{"compound": "In6PAs5", "space_group": "P3m1, No. 156", "method": "PET-MAD-S 1.6+D3(BJ) (machine-learned potential)", "lowest optical phonon at the zone centre (negative if imaginary) [cm⁻¹]": 28.21, "mean lattice thermal conductivity at 300 K [W/(m K)]": 21.01, "lattice thermal conductivity across the c axis at 300 K [W/(m K)]": 21.32, "lattice thermal conductivity along the c axis at 300 K [W/(m K)]": 20.38, "mean lattice thermal conductivity at 300 K with a single isotope of each element [W/(m K)]": 21.04}
{"compound": "MgCr2Ge4O12", "space_group": "C2, No. 5", "method": "r2SCAN+U and HSE06", "elastic constant (C44) [GPa]": 56.4, "elastic constant (C55) [GPa]": 79.8, "elastic constant (C66) [GPa]": 88.9, "elastic constant (C15) [GPa]": 21.3, "elastic constant (C25) [GPa]": -15.5, "elastic constant (C35) [GPa]": 0.3}